Calculated properties

1. In₄AlSb₃As₂ in Imm2: HSEsol volume of the conventional unit cell 604.9 Å³, number of atoms in the cell 20
2. BiSBr in P-1: HSE06+D3(BJ) volume of the conventional unit cell 158.5 Å³, number of formula units Z 2
3. TiMo₃ in Fm-3m: PBEsol volume of the conventional unit cell 243.4 Å³, number of formula units Z 4
4. PbGe₂Si₅ in Cm: r2SCAN+SOC volume of the conventional unit cell (16 atoms) 363.7 Å³
5. RbO₂ in I4/mmm: LDA volume of the conventional unit cell 103.2 Å³, number of formula units Z 2
6. BaYCl₅ in C2/c: r2SCAN volume of the conventional unit cell (Z = 4) 722.4 Å³, volume per atom 25.80 Å³
7. LiTcO₄·3H₂O in P6₃mc: r2SCAN+rVV10 volume of the conventional unit cell 277.8 Å³, number of atoms in the cell 30, volume per atom 9.260 Å³
8. CoAg in Cmmm: PBEsol volume of the conventional unit cell 56.17 Å³, number of formula units Z 2, volume per atom 14.04 Å³
9. Na₂Au₈InAl₇ in P1: r2SCAN volume of the conventional unit cell 379.3 Å³, number of formula units Z 1
10. CaIn2Ge2 in C2/m: r2SCAN volume of the conventional unit cell 250.7 Å³, number of formula units Z 2
11. Cu₄Te₃S in Pmm2: r2SCAN+rVV10 volume of the conventional unit cell 168.2 Å³, number of atoms in the cell 8
12. Pb₃Hg₂S₅ in C2/m: r2SCAN volume of the conventional unit cell 500.8 Å³, number of atoms in the cell 20
13. half-Heusler TiCoSb in F-43m: r2SCAN volume of the conventional unit cell 200.5 Å³, number of formula units Z 4
14. CrVHfN₃ in I4mm: MACE-MPA-0 (machine-learned potential) volume of the conventional unit cell (12 atoms) 121.3 Å³
15. CaNiIn₅ in P4/mmm: r2SCAN volume of the conventional unit cell (Z = 1) 158.6 Å³
16. BAl₃PSb₃ in R3m: HSE12s volume of the conventional unit cell (hexagonal axes) 595.5 Å³, number of atoms in the cell 24